First-principles data

monoclinic K2PtAt6 in P21/c, no. 14 by r2SCAN+rVV10 => net magnetic moment per f.u. 0.00 Bohr magnetons
Li2SrGe2 in I4/mmm by r²SCAN => net magnetic moment per f.u. 0.00 Bohr magnetons
hexagonal Ti6NiSn2 in P-62m, no. 189 by r²SCAN => net magnetic moment per f.u. 0.00 Bohr magnetons
orthorhombic BaEu2ZnO5 in Pnma, no. 62 by HSE06+D3 (remark: in its own antiferromagnetic order) => net magnetic moment per f.u. 0.00 Bohr magnetons